Within DFT (r2SCAN), IrPdIn2 [P4/mmm] is found to have a N(E_F) including spin-orbit coupling of 0.40 per eV per atom.

Na7Y2(P3O10)(P2O7)2 [#13] was studied in DFT (r2SCAN), where its formation energy from the elements equals -2.7 eV per atom.

Within DFT (r2SCAN), BaSr3Ni [#221] is found to have an electric field gradient (EFG) V_zz at barium nuclei of 0.00 ×10²¹ V/m², an electric field gradient (EFG) V_zz at strontium nuclei of -6.93 ×10²¹ V/m², a η of the EFG at Sr of 0.00, a magnitude of C_Q(Sr) of 51.1 MHz, a highest ν_NQR(Sr) of 8.52 MHz and an electric field gradient (EFG) V_zz at nickel nuclei of 0.00 ×10²¹ V/m².

Within DFT (r2SCAN), RhPt8 [#139] is found to have a d ln M/d ln V of 3.84 and a K of 255 GPa.

a (110)-oriented WRe surface [#227] was studied in DFT (r2SCAN), where its E_surf equals 3.2 J/m^2.

Within r2SCAN+rVV10, BaSn2S5 [#56] (at 600 K) is found to have a single-grain lattice thermal conductivity κ_l (a axis, 100 nm grain) of 1.2 W/mK, a lattice thermal conductivity along the b axis within a single 100 nm grain of 0.75 W/mK and a lattice thermal conductivity κ_L of an individual 100 nm crystallite along the c axis of 0.43 W/mK.

Within DD-RSH-CAM, a Si self-interstitial in forsterite (Mg2SiO4) [#62] (remark: further charges may be stable) is found to have a (+4/+2) CTL above the VBM of 4.86 eV, a (+4/+2) CTL below the CBM of 4.26 eV, a (+2/+1) CTL above the VBM of 6.60 eV, a (+2/+1) CTL below the CBM of 2.51 eV, a (+1/0) CTL above the VBM of 6.89 eV and a (+1/0) CTL below the CBM of 2.22 eV.

Ti vacancy in Rb2Cu2TiS4 [P42/mcm] was studied in r2SCAN with HSE06 band edges, where its number of unpaired electrons in the +1 charge state equals 1, its number of unpaired electrons in the 0 charge state equals 4, its number of unpaired electrons in the -1 charge state equals 3, its number of unpaired electrons in the -2 charge state equals 2 and its number of unpaired electrons in the -3 charge state equals 1.

Within DFT (r2SCAN), a (10-10)-oriented MnCu4In surface [#186] (MnCuIn termination above 2 Cu) is found to have an outward relaxation of surface Mn atoms relative to the slab center of -0.21 angstrom, an outward relaxation of surface In atoms relative to the slab center of 0.01 angstrom and an outward relaxation of surface Cu atoms relative to the slab center of -0.01 angstrom.

YMg2Au2Zn2 [#166] was studied in DFT (r2SCAN), where its formation energy from the elements equals -0.5 eV per atom.

Within hybrid DFT (HSE06), BiZn2Sb3O12 [#35] is found to have a volume per atom of 12 Å³/atom.

Electrons in ZrSnF6 [Fm-3m] was studied in HSE06 with spin–orbit coupling, where its thermopower S with 1e+18 carriers/cm³ at 600 K equals -718 uV/K, its thermopower S with 1e+19 carriers/cm³ at 600 K equals -520 uV/K, its thermopower S with 1e+20 carriers/cm³ at 600 K equals -324 uV/K and its thermopower S with 1e+21 carriers/cm³ at 600 K equals -141 uV/K.

H in an interstitial position in K4Er3ScO8 [#166] (in the growth that favours it most) was studied in r2SCAN with HSE06 band edges, where its formation energy with the Fermi level at midgap equals 1.40 eV.

VRhPt2 [P4/mmm] was studied in DFT (r2SCAN), where its reflectance dip wavelength equals 400 nm and its reflectance at the dip equals 64 %.

Ba3Pt4Zn2In2 [P-3m1] was studied in DFT (r2SCAN), where its electric field gradient (EFG) V_zz at zinc nuclei equals 8.95 ×10²¹ V/m², its η of the EFG at Zn equals 0.00, its magnitude of C_Q(Zn) equals 26.4 MHz, its highest ν_NQR(Zn) equals 7.92 MHz, its electric field gradient (EFG) V_zz at indium nuclei equals 5.29 ×10²¹ V/m² and its η of the EFG at In equals 0.00.

Within r2SCAN+rVV10, Cs4RuO4 [#12] is found to have a magnetization M of 0.2 Bohr magnetons per atom.

Na3MoH8 [#121] was studied in DFT (r2SCAN), where its density of states effective mass for electrons equals 6.8 m_e, its effective conduction band density of states (300 K) equals 4.4e+20 cm^-3, its gap to the next-higher conduction band in the same spin channel equals 1.74 eV, its hole mass equals 18 m_e, its hole DOS mass m_dh equals 12 m_e and its effective valence band density of states (300 K) equals 1e+21 cm^-3.

Within PET-MAD-S 1.6 (machine-learned potential), the (11-20) surface of Sc2ZrN3 [P-3m1] (9.5 Å film) is found to have an E_surf of 3.0 J/m^2.

Within r2SCAN+U, K4FeO4 [P-1] is found to have a valence-band separation E_v1 − E_v2 within the VBM spin channel of 0.00 eV.

Within DFT-PBEsol, Ga4BP5 [#160] (at 3 GPa) is found to have a directionally averaged hole effective mass (harmonic mean) of 0.232 m_e.

Within DFT (r2SCAN), Ce2CoTiS5 [#36] is found to have a ΔE_hull of 26 meV atom⁻¹, a cohesive energy E_c of 5.41 eV per atom and a density of 5.04 g/cm^3.

K3NaSi4 [#14] was studied in DFT (r2SCAN), where its Fröhlich polaron constant α of conduction electrons equals 1.82, its polaronic binding energy of a conduction electron equals 34 meV, its hole–LO-phonon Fröhlich coupling α_h equals 3.12, its polaronic binding energy of a hole equals 61 meV and its effective longitudinal optical phonon frequency equals 18 meV.

Within DFT (r2SCAN), Ti8In4CN3 [#164] is found to have an electric field gradient (EFG) V_zz at carbon nuclei of 0.23 ×10²¹ V/m² and a η of the EFG at C of 0.00.

Within DFT (r2SCAN), CaNi4P2 [#166] is found to have a resistivity–mean free path product along the worst axis of 73.5 ×10⁻¹⁶ Ω m² and a current spin polarization of 0.0 %.

Cu2RuO4 [P-1] was studied in DFT (r2SCAN), where its density equals 6.55 g/cm^3, its signed distance to the hull of all other phases (positive above) equals 48 meV atom⁻¹, its cohesive energy E_c equals 4.54 eV per atom and its density of states at the Fermi energy equals 0.25 per eV per atom.

Ag2MgGeO4 [I-4] was studied in DFT (r2SCAN), where its bulk elastic modulus equals 103 GPa.

Within GAM, Li2SnPbBr6 [#6] (remark: doubtful: it includes the strain energy of another functional's geometry) is found to have a formation energy from the elements of -1.2 eV per atom.

Within r2SCAN+rVV10, a (0001)-oriented K3Ag3As2 surface [#166] (remark: may be polar) is found to have an E_surf of 0.5 J/m^2.

The 119Sn Mössbauer spectrum of Sc4Ga3Sn [Pmm2] was studied in DFT (r2SCAN), where its Sn Mössbauer shift δ (w.r.t. CaSnO3 or SnO2) equals 1.80 mm/s, its ΔE_Q(Sn) equals 0.74 mm/s, its electric field gradient (EFG) V_zz at tin nuclei equals -8.97 ×10²¹ V/m² and its η of the EFG at Sn equals 0.08.

Within DFT (r2SCAN), PbFCl-type TbOCl is found to have a single-axis rms displacement u_rms (Tb, 0 K) of 0.031 angstrom, a single-axis rms displacement u_rms (O, 0 K) of 0.052 angstrom and a single-axis rms displacement u_rms (Cl, 0 K) of 0.057 angstrom.

Within DFT (r2SCAN), Cr3RuRh4 [I4/mmm] is found to have an average atomic basin volume of chromium from Bader analysis of 10.2 Å³, an average atomic basin volume of ruthenium from Bader analysis of 14.7 Å³ and an average atomic basin volume of rhodium from Bader analysis of 15.9 Å³.

Within DFT (r2SCAN), WMoCr [#107] is found to have a D(E_F) of 0.51 per eV per atom.